First-principles data

formula & symmetry & method & result \\
\hline
HfO5W & Pmc21, orthorhombic & PBEsol & unit-cell volume (Z = 2) 239.6 Å³; volume per atom 17.11 Å³ \\
Ni23OsSi8 & P4/mmm & r2SCAN & unit-cell volume (Z = 1) 338.6 Å³ \\
SSeTl4 & C2/m, monoclinic & LDA & unit-cell volume 343.1 Å³; number of formula units Z 2; volume per atom 28.59 Å³ \\
As2Ni4Ta & P42/mnm, tetragonal & PBE & unit-cell volume (14 atoms) 181.2 Å³; volume per atom 12.94 Å³ \\
CaSO4·2H2O & C2/c & r²SCAN+D3 & unit-cell volume 479.5 Å³; number of atoms in the cell 48; volume per atom 9.990 Å³ \\
Be2MgO8P2 & P-3, trigonal & r2SCAN & unit-cell volume (13 atoms) 128.8 Å³; volume per atom 9.910 Å³ \\
Au2Pd3Sr & Cmmm, orthorhombic & r²SCAN+SOC & unit-cell volume (Z = 2) 235.0 Å³ \\
Bi4BrI3 & Cm, monoclinic & PBE+D3(BJ) & unit-cell volume 616.6 Å³; number of formula units Z 2 \\
AgBr3Ca & R-3c, rhombohedral & r²SCAN+rVV10 & unit-cell volume (hexagonal axes) 902.4 Å³; number of atoms in the cell 30 \\
CrMoN4Nb2 & P-6m2, hexagonal & HSE06 & unit-cell volume 77.36 Å³; number of atoms in the cell 8; volume per atom 9.670 Å³ \\
LuIn3C6N12 & R3 & r²SCAN+SOC & unit-cell volume (hexagonal axes) 947.5 Å³; number of formula units Z 3 \\
Ag2I6PbSn & P4/m, tetragonal & PET-OMAD-S (machine-learned potential) & unit-cell volume 401.2 Å³; number of atoms in the cell 10; volume per atom 40.12 Å³ \\
Cs2FGaH4 & P4/mmm, tetragonal & HSE06 & unit-cell volume 165.5 Å³; number of formula units Z 1 \\
AgCuGaInTe4 & I-4, tetragonal & vdW-DF-cx & unit-cell volume (16 atoms) 494.8 Å³; volume per atom 30.93 Å³ \\
NbW3 & P4/mmm & SOGGA & unit-cell volume 63.99 Å³; number of atoms in the cell 4; volume per atom 16.00 Å³ \\
Al5GaP2As4 & Cm & PBEsol & unit-cell volume 528.4 Å³; number of atoms in the cell 24; volume per atom 22.02 Å³ \\